DFT results

[r2SCAN+U shifted to the HSE06 gap] CsNaWF₆ (space group P3̄1c, trigonal): calculated offset of the absorption onset above the band gap = 4.02 eV, absorption threshold for vertical transitions at α = 10 μm⁻¹ = 6.43 eV, linear absorption coefficient (direct transitions, 589 nm) = 0.053 per μm, maximum theoretical PV efficiency for a 0.5-micrometer-thick absorber (direct absorption only) = 0.2 %
[r2SCAN shifted to the HSE06 gap+SOC] CsPb₂NpO₆ (space group R3, rhombohedral): calculated offset of the absorption onset above the band gap = 0.05 eV, absorption threshold for vertical transitions at α = 10 μm⁻¹ = 3.30 eV, linear absorption coefficient (direct transitions, 589 nm) = 0.00 per μm, maximum theoretical PV efficiency for a 0.5-micrometer-thick absorber (direct absorption only) = 18.7 %
[r2SCAN+rVV10 shifted to the HSE06 gap] Rb₃SbSe₄ (space group Pnma, orthorhombic): calculated offset of the absorption onset above the band gap = 0.25 eV, absorption threshold for vertical transitions at α = 10 μm⁻¹ = 2.80 eV, linear absorption coefficient (direct transitions, 589 nm) = 0.00 per μm, maximum theoretical PV efficiency for a 0.5-micrometer-thick absorber (direct absorption only) = 9.4 %
[r2SCAN+rVV10 shifted to the HSE06 gap] K₂TaCl₆ (potassium hexachlorotantalate(IV)) (space group I4/mmm, tetragonal): calculated offset of the absorption onset above the band gap = 0.27 eV, absorption threshold for vertical transitions at α = 10 μm⁻¹ = 2.73 eV, linear absorption coefficient (direct transitions, 589 nm) = 0.44 per μm, maximum theoretical PV efficiency for a 0.5-micrometer-thick absorber (direct absorption only) = 7.9 %
[r2SCAN+rVV10 shifted to the HSE06 gap] Bi₃Se₄Br (space group C2/m, monoclinic): calculated offset of the absorption onset above the band gap = 0.19 eV, absorption threshold for vertical transitions at α = 10 μm⁻¹ = 2.35 eV, linear absorption coefficient (direct transitions, 589 nm) = 3.4 per μm, maximum theoretical PV efficiency for a 0.5-micrometer-thick absorber (direct absorption only) = 24.8 %
[r2SCAN+rVV10 shifted to the HSE06 gap] Tl₂CeUS₄ (space group P2/m, monoclinic): calculated offset of the absorption onset above the band gap = 0.10 eV, absorption threshold for vertical transitions at α = 10 μm⁻¹ = 1.65 eV, linear absorption coefficient (direct transitions, 589 nm) = 19 per μm, maximum theoretical PV efficiency for a 0.5-micrometer-thick absorber (direct absorption only) = 29.3 %
[r2SCAN shifted to the HSE06 gap] PbCuSF (space group P4/nmm, tetragonal): calculated offset of the absorption onset above the band gap = 0.40 eV, absorption threshold for vertical transitions at α = 10 μm⁻¹ = 2.50 eV, linear absorption coefficient (direct transitions, 589 nm) = 0.00 per μm, maximum theoretical PV efficiency for a 0.5-micrometer-thick absorber (direct absorption only) = 13.2 %
[r2SCAN+rVV10 shifted to the HSE06 gap] K2Al2Sb3 (space group P21/c): calculated offset of the absorption onset above the band gap = 0.32 eV, absorption threshold for vertical transitions at α = 10 μm⁻¹ = 2.50 eV, linear absorption coefficient (direct transitions, 589 nm) = 2.9 per μm, maximum theoretical PV efficiency for a 0.5-micrometer-thick absorber (direct absorption only) = 21.0 %